Ag2CdSiS4 [Pc]
functional: r2SCAN+rVV10
cell volume: 351.0 Å³
number of atoms in the cell: 16

TlErMo2O8 [P-3m1]
functional: DFT-r2SCAN
unit-cell volume (12 atoms): 230.4 Å³
volume per atom: 19.20 Å³

Se₂S [P2₁]
functional: rev-vdW-DF2
remark: doubtful: it relaxed to a cell whose proportions differ from the given one's by over 8%
unit cell volume (Z = 2): 154.0 Å³

AlGaZn₂Ca [I4̄m2]
functional: DFT-HSE06
unit cell volume: 192.8 Å³
number of formula units Z: 2
volume per atom: 19.29 Å³

CuAgI₂ [P4̄m2]
functional: r2SCAN+rVV10
cell volume (8 atoms): 243.2 Å³

PbAl₂Fe₃ [P6̄m2]
functional: DFT-PBEsol
conventional cell volume (Z = 1): 95.06 Å³
volume per atom: 15.84 Å³

AlGaIn₂N₄ [P3m1]
functional: DFT-PBEsol
unit cell volume (8 atoms): 107.2 Å³

HfGeSi₄Sb₈ [I4̄]
functional: MACE-MPA-0 (machine-learned potential)
cell volume V (Z = 2): 775.4 Å³

MnY₃Na₃S₈ [R3̄m]
functional: DFT-r2SCAN
cell volume (hexagonal axes): 1038 Å³
number of formula units Z: 3

Cu₃Pt₂Na [P6/mmm]
functional: DFT-r2SCAN
unit cell volume: 92.16 Å³
number of atoms in the cell: 6
volume per atom: 15.36 Å³

ZrCdO₃ [Pnma]
functional: DFT-r2SCAN
cell volume: 254.0 Å³
number of formula units Z: 4

ZnCdMg₂Se₂S₂ [C2]
functional: PET-MAD-S 1.6 (machine-learned potential)
volume of the unit cell (16 atoms): 385.6 Å³

TiSe [P6̄m2]
functional: LAK
unit cell volume (2 atoms): 35.28 Å³
volume per atom: 17.64 Å³

MnCaPH [P6₃mc]
functional: MS-B86bl
remark: not the ground state; doubtful: it relaxed to a cell whose proportions differ from the given one's by over 8%
cell volume: 146.8 Å³
number of atoms in the cell: 8
volume per atom: 18.35 Å³

Ruddlesden-Popper Sr2TiO4 [I4/mmm]
functional: PBE+D3
volume of the conventional unit cell (Z = 2): 190.0 Å³

Nb4N [Pm-3m]
functional: DFT-r2SCAN
unit cell volume: 78.90 Å³
number of formula units Z: 1
volume per atom: 15.78 Å³

B2 CoAl [Pm-3m]
functional: optB86b-vdW
cell volume V (2 atoms): 22.79 Å³

Ni3S4 [Fd-3m]
functional: revPBE+D3
remark: D3 may have made this false
unit cell volume: 812.0 Å³
number of atoms in the cell: 56

Cr2SeTe [P4mm]
functional: rev-vdW-DF2
cell volume V: 80.78 Å³
number of formula units Z: 1

PbSr₅Br₁₂ [C2/m]
functional: r2SCAN+rVV10
conventional cell volume (36 atoms): 1299 Å³

Sn₃Ta₅ [I4/mcm]
functional: DFT-PBEsol
cell volume V: 600.4 Å³
number of atoms in the cell: 32
volume per atom: 18.76 Å³

Mg2PdH4 [I4/mmm]
functional: DFT-r2SCAN
conventional cell volume (14 atoms): 126.7 Å³

Mo₂W [I4/mmm]
functional: PET-OMat-S (machine-learned potential)
unit-cell volume (Z = 2): 95.48 Å³
volume per atom: 15.91 Å³

GeSi4C5 [R3m]
functional: PET-MAD-S 1.6 (machine-learned potential)
unit-cell volume (hexagonal axes): 320.0 Å³
number of atoms in the cell: 30